| Formula | Symmetry | Case | Functional | Remark | Result | expt. |
|---|---|---|---|---|---|---|
| In₃P₂As | P6₃mc | - | DFT (LDA) | - | mean atomic volume 26 Å3/atom | - |
| lanthanum rhodium germanide (LaRhGe₂) | Cmcm | - | DFT-r2SCAN | - | vibrational free energy F_vib at T = 50 K 25 meV atom⁻¹; vibrational free energy F_vib at T = 100 K 20 meV atom⁻¹; vibrational free energy F_vib at T = 200 K -2 meV atom⁻¹; vibrational free energy F_vib at T = 298 K -36 meV atom⁻¹; vibrational free energy F_vib at T = 600 K -184 meV atom⁻¹; vibrational free energy F_vib at T = 1000 K -440 meV atom⁻¹ | - |
| cobalt monoxide (CoO) | Cmc2₁ | - | PBEsol+SOC | - | near-Fermi-level density of states (DOS, window half-width ≈ 0.4 eV) 0.847 states/eV per atom; maximum site-projected spin moment 1.942 μB; magnitude of the largest atomic orbital magnetic moment 0.119 μB | CoO (NaCl type): ordered moment 3.8 μB (for Co, low temperature, type 2 structure, moment 11.5 deg from [001], neutron diffraction) |
| platinum nickel palladium silicide (Pt₅NiPdSi₂) | I-4m2 | biaxial ε∥ = +1%, (001) plane | DFT-r2SCAN | - | lattice strain Δd/d0 of the (001) planes -1.442 % | - |
| Al₂TeS₂ | I4₁md | holes in the valence band | HSE06 with spin–orbit coupling | - | (S²σ/τ)_max at T = 300 K 14 ×10¹⁰ W/(m K² s); (S²σ/τ)_max at T = 600 K 18 ×10¹⁰ W/(m K² s); (S²σ/τ)_max at T = 900 K 20 ×10¹⁰ W/(m K² s) | - |
| crystalline Ta₃TiN₄ on an a-ZrO₂ substrate | - | - | DFT-r2SCAN | a learned potential made the glass; this method failed its lab check | gate electrode EWF 4.654 eV | - |
| cesium lithium platinum fluoride (CsLiPtF₆) | P312 | - | PBEsol+U | - | mean atomic volume 18 Å3/atom | - |
| La-Pt compound LaPt₂ | P6/mmm | - | DFT-r2SCAN | - | reflectance at 450 nm 57 %; reflectance at 550 nm 53 %; reflectance at 633 nm 50 %; reflectance at 650 nm 49 % | - |
| HfZr₂Ni₄Bi₂Sb₂ | I-42m | - | DFT-r2SCAN | - | elastic stiffness C11 207 GPa; elastic stiffness C12 65.3 GPa; elastic stiffness C13 66.6 GPa; elastic stiffness C33 202 GPa; elastic stiffness C44 58.8 GPa; elastic stiffness C66 63.9 GPa | - |
| rubidium terbium holmium telluride (Rb₂TbHoTe₄) | P2/m | - | r2SCAN+rVV10 | - | energy offset between the first and second valence bands 0.00 eV | - |
| LiCa4Tl3 | R-3m | - | r2SCAN, from the Fermi surface | - | average plasma frequency 3.28 eV | - |
| PrNiZn | P-62m | - | DFT-r2SCAN | - | nearest-neighbour bond length d(Ni–Zn) 2.53 angstrom; nearest-neighbour bond length d(Pr–Ni) 2.90 angstrom | - |